Computed values

r²SCAN run on In2TiO5 (Pnma) finished: band-gap shift per unit pressure = 32.7 meV/GPa, computed band gap volume deformation potential = -5.91 eV, computed dE_g^dir/d ln V = -6.40 eV, bulk modulus = 181 GPa
r²SCAN run on wurtzite-kesterite Ag2S4SiZn finished: Froehlich coupling parameter of the electron polaron = 0.540, polaron binding energy E_pol (electron) = 19 meV, polaron-renormalized electron effective mass = 0.25 m₀, αh = 1.10, stabilisation energy of the hole polaron = 39 meV, hole effective mass including the polaron correction = 1.1 m₀
HSEsol run on CdKLiO2 (#156) finished: computed direct band gap = 2.603 eV
r²SCAN with HSE06 band edges run on Ti2O(PO4)2 (P-1), Al on Ti's site, site 2i at 0.14 0.38 0.31, in the growth that favours it most (remark: further charges may be stable) finished: formation energy (charge +1, Fermi level at VBM) = 1.63 eV, formation energy (charge -1, Fermi level at VBM) = 2.94 eV
r²SCAN+D3(BJ) run on AgAuK2S2 (#12) finished: hole effective mass mh* harmonically averaged over directions = 0.945 m₀
r²SCAN run on N2Sr2Zn(101) surface (#139), top layer Sr, then N, from the bulk band edges finished: VBM depth below vacuum = 1.9 eV
r²SCAN+rVV10 run on Co8Pd (#139) finished: magnetic moment per atom = 1.7 μ_B/atom
MS1 run on Al3Nb2(100) surface (#12), 6.9 Å film finished: DOS within ~0.2 eV of EF = 0.429 states/eV per atom
Stillinger-Weber (force field) run on Hg4ZnSe2Te3 (Imm2) finished: cell volume per atom = 30 Å^3/atom
r²SCAN+rVV10 run on GeIrTe4 (#12) finished: average interband contribution to Im(ε) in the 800–2500 nm range = 28
r²SCAN run on Sc3Sn (#139) finished: volume magnetization μ0M = 0.12 T, P(EF) = 71 %
r²SCAN + SOC run on ordered ZrSe0.5S1.5 (#12), p-type conduction (remark: The undoped crystal's own electrons and holes change the coefficient by 10 μV/K or more up to 10¹⁹ per cm³ at 900 K, and the second set's often at heavier doping and lower temperature too. Those values hang on the gap, and on giving electrons and holes the same relaxation time. r2SCAN usually makes a gap too narrow. HSE06 gives these bands a gap of 1.26 eV) finished: Seebeck coefficient at 900 K and a carrier concentration of 1e+18 cm⁻³ = 150 μV/K, Seebeck coefficient at 900 K and a carrier concentration of 1e+19 cm⁻³ = 481 μV/K, Seebeck coefficient at 900 K and a carrier concentration of 1e+20 cm⁻³ = 305 μV/K, Seebeck coefficient at 900 K and a carrier concentration of 1e+21 cm⁻³ = 125 μV/K
r²SCAN run on H4MgSr (#36) finished: highest electromechanical coupling k² in the thickness-shear mode = 9.8 %, maximum e31,f = 0.72 C/m2, maximum energy harvesting figure of merit = 5.1 GPa
GGA-PBEsol run on In2Ga2BAs5 (I-4m2), +3% uniaxial strain along [110] finished: cell volume per atom = 23 Å^3/atom
r²SCAN+rVV10 run on NaCl(100) on top of SiO2(001) (I-42d) finished: closest atomic contact across the interface = 2.08 angstrom
r²SCAN with HSE06 band edges run on H-BLaO3 (#11), B-site Si finished: charge-state transition level (1+/1-) referenced to the VBM = 3.80 eV, charge-state transition level (1+/1-) under the CBM = 2.46 eV